First-principles data

Task: estimate the DFT-r2SCAN result for SrPdO(PO4) in C2/c.
Answer: unit-cell volume (32 atoms) 416.0 Å³

Task: estimate the DFT-r2SCAN result for MoP in P-6m2.
Answer: cell volume V 28.87 Å³ and number of formula units Z 1

Task: estimate the DFT-PBEsol result for TaNbO3 in Cm.
Answer: conventional cell volume 226.2 Å³ and number of atoms in the cell 20

Q: What does PET-OMAD-S (machine-learned potential) give for InGa$_3$As$_2$Sb$_2$ in Pmm2?
A: The unit-cell volume (8 atoms) is 215.4 Å³ and the volume per atom is 26.93 Å³.

Q: What does PBE+D3 give for Cd$_6$S$_4$TeSe in R3?
A: The unit-cell volume (hexagonal axes) is 983.5 Å³, the number of formula units Z is 3 and the volume per atom is 27.32 Å³.

Task: estimate the DFT-HSE06 result for Ga$_3$In$_5$Sb$_8$ in I$\bar{4}$m2.
Answer: cell volume 1041 Å³ and number of formula units Z 2

Q: What does DFT (LDA) give for In$_3$AlGa$_4$Sb$_8$ in R3m?
A: The unit-cell volume (hexagonal axes) is 1439 Å³ and the number of atoms in the cell is 48.

Task: estimate the DFT-r2SCAN result for NaTl2LuF6 in Fm-3m.
Answer: volume of the conventional unit cell 667.6 Å³ and number of atoms in the cell 40

Task: estimate the PBEsol+D3(BJ) result for potassium hexafluoroantimonate(V) in Fm$\bar{3}$m.
Answer: conventional cell volume 723.8 Å³ and number of formula units Z 4

Q: What does DFT-r2SCAN give for Mg$_2$NaB$_2$ in P6$_3$/mmc?
A: The unit-cell volume (10 atoms) is 158.3 Å³.

Task: estimate the DFT-PBEsol result for Pd$_2$AuSbSn in P3m1.
Answer: volume of the conventional unit cell 96.96 Å³ and number of formula units Z 1

Task: estimate the DFT-r2SCAN result for PtCdF$_6$ in R$\bar{3}$.
Answer: unit cell volume (hexagonal axes) 331.0 Å³, number of atoms in the cell 24 and volume per atom 13.79 Å³

Q: What does DFT-r2SCAN give for WPr$_2$N$_4$ in Fddd?
A: The volume of the unit cell is 936.3 Å³, the number of atoms in the cell is 56 and the volume per atom is 16.72 Å³.

Q: What does DFT-r2SCAN give for GaInO$_2$ in R$\bar{3}$m?
A: The conventional cell volume (hexagonal axes) is 151.6 Å³ and the number of atoms in the cell is 12.

Task: estimate the PET-OMat-S (machine-learned potential) result for BiNi$_4$In$_4$Sb$_3$ in P$\bar{4}$3m.
Answer: volume of the unit cell (12 atoms) 252.3 Å³

Task: estimate the MACE-MPA-0 (machine-learned potential) result for ZrTa3Si4 in Cmc21.
Answer: unit cell volume (Z = 4) 503.0 Å³ and volume per atom 15.72 Å³

Task: estimate the DFT-PBE result for wurtzite ZnTe in P63mc.
Answer: conventional cell volume 118.1 Å³, number of atoms in the cell 4 and volume per atom 29.53 Å³

Q: What does PET-MAD-S 1.6 (machine-learned potential) give for Nb$_2$ZrSi$_6$ in C222?
A: The unit cell volume is 272.1 Å³ and the number of atoms in the cell is 18.

Task: estimate the r2SCAN+D3(BJ) result for GaHgI$_4$ in P$\bar{1}$.
Answer: unit cell volume (Z = 2) 469.5 Å³ and volume per atom 39.13 Å³

Task: estimate the DFT-r2SCAN result for Al$_3$PdCo$_2$ in P$\bar{3}$m1.
Answer: volume of the conventional unit cell (6 atoms) 74.84 Å³

Task: estimate the AM05 result for SnIn$_2$Ni$_3$ in P6/mmm.
Answer: volume of the unit cell 100.2 Å³, number of formula units Z 1 and volume per atom 16.70 Å³

Task: estimate the DFT-r2SCAN result for HgLi$_2$GeS$_2$Se$_2$ in C2.
Answer: unit cell volume (Z = 2) 365.8 Å³

Task: estimate the DFT-r2SCAN result for Sc3InO in Pm-3m.
Answer: unit-cell volume 87.16 Å³ and number of atoms in the cell 5

Task: estimate the DFT-r2SCAN result for Al$_8$Si in I4/mmm.
Answer: conventional cell volume 281.5 Å³ and number of formula units Z 2

Task: estimate the DFT-r2SCAN result for Cu3AsSe2S2 in Pmn21.
Answer: cell volume V (Z = 2) 314.9 Å³

Task: estimate the WC result for BaBiS3 in Pm-3m.
Answer: volume of the unit cell 140.6 Å³, number of formula units Z 1 and volume per atom 28.11 Å³

Task: estimate the r2SCAN+rVV10 result for CdMgS$_2$ in I$\bar{4}$2d.
Answer: volume of the conventional unit cell (16 atoms) 379.2 Å³

Q: What does DFT-r2SCAN give for cobalt metal in Fm$\bar{3}$m?
A: The unit cell volume is 43.61 Å³ and the number of atoms in the cell is 4.

Q: What does r2SCAN+rVV10 give for K2HBr5 in P2/m?
A: The cell volume V is 266.2 Å³ and the number of atoms in the cell is 8.

Q: What does DFT-PBEsol give for ZnLi$_2$GeTe$_4$ in I$\bar{4}$?
A: The volume of the conventional unit cell (Z = 2) is 466.2 Å³ and the volume per atom is 29.14 Å³.

Task: estimate the DFT-r2SCAN result for RhCa$_2$Si in P$\bar{1}$.
Answer: unit cell volume (Z = 4) 375.0 Å³

Task: estimate the DFT-PBE result for WAs2 in C2/m.
Answer: conventional cell volume (12 atoms) 208.1 Å³